First-principles data

FeBi2CaO6 (space group R3, #146) was studied in r2SCAN+U, where its 6s-projected electron count per Bi site in the occupied bands equals 1.6, its occupied Bi 6s band centre relative to the VBM equals -8.81 eV, its 6p-projected electron count per Bi site in the occupied bands equals 1.3, its occupied Bi 6p band centre relative to the VBM equals -4.15 eV, its 3d-projected electron count per Fe site in the occupied bands equals 5.6 and its occupied Fe 3d band centre relative to the VBM equals -6.05 eV.
Within r2SCAN, Ba2Mg12Ag7 (space group P-6) is found to have a 5p-projected electron count per Ba site in the occupied bands of 6.0, a band center ε_5p − EF of occupied Ba states of -13.95 eV, a 4d-projected electron count per Ag site in the occupied bands of 9.9 and a band center ε_4d − EF of occupied Ag states of -5.23 eV.
Pd17In4Se4 (space group I4/m) was studied in r2SCAN, where its 4p-projected electron count per Se site in the occupied bands equals 4.3 and its band center ε_4p − EF of occupied Se states equals -4.35 eV.
Within r2SCAN, Ga2Cu9Sc (space group R-3m, #166) is found to have a 3d-projected electron count per Sc site in the occupied bands of 1.9, a band center ε_3d − EF of occupied Sc states of -2.37 eV, a 3d-projected electron count per Cu site in the occupied bands of 9.7, a band center ε_3d − EF of occupied Cu states of -3.23 eV, a 4s-projected electron count per Ga site in the occupied bands of 1.4 and a band center ε_4s − EF of occupied Ga states of -6.13 eV.
C18H32O22Y2 (space group P-1, #2) was studied in r2SCAN+rVV10, where its 2p-projected electron count per O site in the occupied bands equals 4.8 and its occupied O 2p band centre relative to the VBM equals -3.46 eV.
Ga4Au3PdSr2 (space group P-4m2, #115) was studied in r2SCAN, where its 4p-projected electron count per Ga site in the occupied bands equals 2.4 and its band center ε_4p − EF of occupied Ga states equals -2.96 eV.
NbTiLaO6 (space group Pna2_1, #33) was studied in r2SCAN, where its 4d-projected electron count per Nb site in the occupied bands equals 2.5, its occupied Nb 4d band centre relative to the VBM equals -3.37 eV, its 2p-projected electron count per O site in the occupied bands equals 4.8 and its occupied O 2p band centre relative to the VBM equals -1.94 eV.
AuPtBaSb2 (space group P2_1/m, #11) was studied in r2SCAN+rVV10, where its 5p-projected electron count per Ba site in the occupied bands equals 6.0, its band center ε_5p − EF of occupied Ba states equals -13.67 eV, its 5d-projected electron count per Pt site in the occupied bands equals 9.2, its band center ε_5d − EF of occupied Pt states equals -3.25 eV, its 5d-projected electron count per Au site in the occupied bands equals 9.7 and its band center ε_5d − EF of occupied Au states equals -5.08 eV.
falottaite (MnC2O4·3H2O) was studied in r2SCAN+U+rVV10, where its 2p-projected electron count per O site in the occupied bands equals 4.9 and its occupied O 2p band centre relative to the VBM equals -4.64 eV.
InEu3O6 (space group Cmc2_1, #36) was studied in r2SCAN, where its 5d-projected electron count per Eu site in the occupied bands equals 1.2, its occupied Eu 5d band centre relative to the VBM equals -2.89 eV, its 4f-projected electron count per Eu site in the occupied bands equals 6.2, its occupied Eu 4f band centre relative to the VBM equals -1.06 eV, its 5s-projected electron count per In site in the occupied bands equals 0.6 and its occupied In 5s band centre relative to the VBM equals -5.24 eV.
CrHfSi2 (space group Pbam, #55) was studied in r2SCAN, where its 5d-projected electron count per Hf site in the occupied bands equals 3.2, its band center ε_5d − EF of occupied Hf states equals -3.01 eV, its 3d-projected electron count per Cr site in the occupied bands equals 5.4, its band center ε_3d − EF of occupied Cr states equals -2.12 eV, its 3p-projected electron count per Si site in the occupied bands equals 2.8 and its band center ε_3p − EF of occupied Si states equals -3.91 eV.
Within r2SCAN, RuSr2TlO6 (space group C2/m, #12) is found to have a 6s-projected electron count per Tl site in the occupied bands of 0.7, an occupied Tl 6s band centre relative to the VBM of -6.42 eV, a 6p-projected electron count per Tl site in the occupied bands of 0.7, an occupied Tl 6p band centre relative to the VBM of -3.83 eV, a 4d-projected electron count per Ru site in the occupied bands of 5.5 and an occupied Ru 4d band centre relative to the VBM of -4.07 eV.
Tl8Pb (space group I4/mmm) was studied in r2SCAN, where its 6s-projected electron count per Tl site in the occupied bands equals 1.6, its band center ε_6s − EF of occupied Tl states equals -5.74 eV, its 6p-projected electron count per Tl site in the occupied bands equals 1.4, its band center ε_6p − EF of occupied Tl states equals -3.26 eV, its 6s-projected electron count per Pb site in the occupied bands equals 1.7 and its band center ε_6s − EF of occupied Pb states equals -8.15 eV.
Nb3W2Mo2 (space group R-3m) was studied in r2SCAN, where its 4d-projected electron count per Nb site in the occupied bands equals 4.2, its band center ε_4d − EF of occupied Nb states equals -2.13 eV, its 5d-projected electron count per W site in the occupied bands equals 4.8, its band center ε_5d − EF of occupied W states equals -2.34 eV, its 4d-projected electron count per Mo site in the occupied bands equals 5.2 and its band center ε_4d − EF of occupied Mo states equals -2.30 eV.
Na12Cs2Te7 (space group P-6, #174) was studied in r2SCAN+rVV10, where its 5p-projected electron count per Cs site in the occupied bands equals 6.0, its occupied Cs 5p band centre relative to the VBM equals -8.30 eV, its 5s-projected electron count per Te site in the occupied bands equals 1.8, its occupied Te 5s band centre relative to the VBM equals -9.42 eV, its 5p-projected electron count per Te site in the occupied bands equals 5.3 and its occupied Te 5p band centre relative to the VBM equals -0.89 eV.
Within r2SCAN+rVV10, C8H18ClLiN2O4 (space group Fdd2, #43) is found to have a 1s-projected electron count per H site in the occupied bands of 0.6, an occupied H 1s band centre relative to the VBM of -5.29 eV, a 3p-projected electron count per Cl site in the occupied bands of 5.8 and an occupied Cl 3p band centre relative to the VBM of -0.09 eV.
MnLa2N3 (space group P1, #1) was studied in r2SCAN, where its 5d-projected electron count per La site in the occupied bands equals 1.5, its band center ε_5d − EF of occupied La states equals -3.11 eV, its 4f-projected electron count per La site in the occupied bands equals 0.2, its band center ε_4f − EF of occupied La states equals -2.25 eV, its 3d-projected electron count per Mn site in the occupied bands equals 5.2 and its band center ε_3d − EF of occupied Mn states equals -3.35 eV.
GaCuPdTi (space group F-43m, #216) was studied in r2SCAN, where its 3d-projected electron count per Ti site in the occupied bands equals 2.9, its band center ε_3d − EF of occupied Ti states equals -2.10 eV, its 4d-projected electron count per Pd site in the occupied bands equals 9.2, its band center ε_4d − EF of occupied Pd states equals -4.00 eV, its 3d-projected electron count per Cu site in the occupied bands equals 9.7 and its band center ε_3d − EF of occupied Cu states equals -3.39 eV.
Within r2SCAN+rVV10, C17H13ClFNO3 (space group P-1, #2) is found to have a 2p-projected electron count per C site in the occupied bands of 2.7, an occupied C 2p band centre relative to the VBM of -5.18 eV, a 1s-projected electron count per H site in the occupied bands of 0.7, an occupied H 1s band centre relative to the VBM of -5.59 eV, a 2p-projected electron count per O site in the occupied bands of 4.5 and an occupied O 2p band centre relative to the VBM of -4.27 eV.
Within r2SCAN, Zr3NiAl2C (space group Fd-3m) is found to have a 4d-projected electron count per Zr site in the occupied bands of 3.0, a band center ε_4d − EF of occupied Zr states of -2.19 eV, a 3d-projected electron count per Ni site in the occupied bands of 8.8, a band center ε_3d − EF of occupied Ni states of -2.06 eV, a 3p-projected electron count per Al site in the occupied bands of 2.5 and a band center ε_3p − EF of occupied Al states of -2.86 eV.
Tl3K5O (space group Cmcm, #63) was studied in r2SCAN, where its 2p-projected electron count per O site in the occupied bands equals 5.4 and its occupied O 2p band centre relative to the VBM equals -1.71 eV.
Within r2SCAN+rVV10, C8H7N3 (space group P21/c) is found to have a 2p-projected electron count per C site in the occupied bands of 2.7, an occupied C 2p band centre relative to the VBM of -4.92 eV, a 1s-projected electron count per H site in the occupied bands of 0.6, an occupied H 1s band centre relative to the VBM of -6.41 eV, a 2p-projected electron count per N site in the occupied bands of 4.0 and an occupied N 2p band centre relative to the VBM of -3.87 eV.
Within r2SCAN+rVV10, C2H10GaN (space group C2/c, #15) is found to have a 4p-projected electron count per Ga site in the occupied bands of 1.8, an occupied Ga 4p band centre relative to the VBM of -0.83 eV, a 2p-projected electron count per C site in the occupied bands of 3.2 and an occupied C 2p band centre relative to the VBM of -4.63 eV.
GaYTe3 (space group Ama2, #40) was studied in r2SCAN+rVV10, where its 5p-projected electron count per Te site in the occupied bands equals 4.4 and its occupied Te 5p band centre relative to the VBM equals -2.11 eV.
Within r2SCAN, ScZr3Sn (space group P-1) is found to have a 5p-projected electron count per Sn site in the occupied bands of 3.1 and a band center ε_5p − EF of occupied Sn states of -2.84 eV.
Within r2SCAN+rVV10, C7H6N4 (space group P2_1/c, #14) is found to have a 2p-projected electron count per C site in the occupied bands of 2.8, an occupied C 2p band centre relative to the VBM of -4.67 eV, a 1s-projected electron count per H site in the occupied bands of 0.7, an occupied H 1s band centre relative to the VBM of -5.85 eV, a 2p-projected electron count per N site in the occupied bands of 3.2 and an occupied N 2p band centre relative to the VBM of -4.83 eV.
Na2LuMoO8P (space group Ibca, #73) was studied in r2SCAN, where its 3p-projected electron count per P site in the occupied bands equals 1.0, its occupied P 3p band centre relative to the VBM equals -4.76 eV, its 2p-projected electron count per O site in the occupied bands equals 4.9 and its occupied O 2p band centre relative to the VBM equals -1.95 eV.
FeCrV2 (space group P4/mmm, #123) was studied in r2SCAN, where its 3d-projected electron count per V site in the occupied bands equals 3.9, its band center ε_3d − EF of occupied V states equals -2.07 eV, its 3d-projected electron count per Cr site in the occupied bands equals 5.2, its band center ε_3d − EF of occupied Cr states equals -1.95 eV, its 3d-projected electron count per Fe site in the occupied bands equals 6.7 and its band center ε_3d − EF of occupied Fe states equals -2.91 eV.
RbAuPo (space group Pmma) was studied in r2SCAN+rVV10, where its 4p-projected electron count per Rb site in the occupied bands equals 6.0, its occupied Rb 4p band centre relative to the VBM equals -11.71 eV, its 5d-projected electron count per Au site in the occupied bands equals 9.7, its occupied Au 5d band centre relative to the VBM equals -3.97 eV, its 6p-projected electron count per Po site in the occupied bands equals 4.7 and its occupied Po 6p band centre relative to the VBM equals -2.11 eV.
Within r2SCAN+rVV10, Pu3TlK4Se8 (space group R-3m, #166) is found to have a 5f-projected electron count per Pu site in the occupied bands of 5.2, a band center ε_5f − EF of occupied Pu states of -1.19 eV, a 4p-projected electron count per Se site in the occupied bands of 4.7 and a band center ε_4p − EF of occupied Se states of -2.30 eV.
InAgSc2 (space group Fm-3m, #225) was studied in r2SCAN, where its 5p-projected electron count per In site in the occupied bands equals 3.0 and its band center ε_5p − EF of occupied In states equals -2.17 eV.
Within r2SCAN, Cu3Cr8GeS16 (space group R3m) is found to have a 4p-projected electron count per Ge site in the occupied bands of 2.1, a 3p-projected electron count per S site in the occupied bands of 4.7 and a band center ε_3p − EF of occupied S states of -3.60 eV.